{"formula": "YZn3Cu2", "sg": "Cmmm, no. 65", "xc": "r2SCAN", "mass density [g cm⁻³]": 7.263, "average nearest-neighbor distance [Å]": 2.594, "cell length a [Å]": 5.096, "unit-cell parameter b [Å]": 9.021, "cell parameter along the c axis [Å]": 4.099, "⟨d_NN⟩ (Cu site, 8-fold coordination) [Å]": 2.539}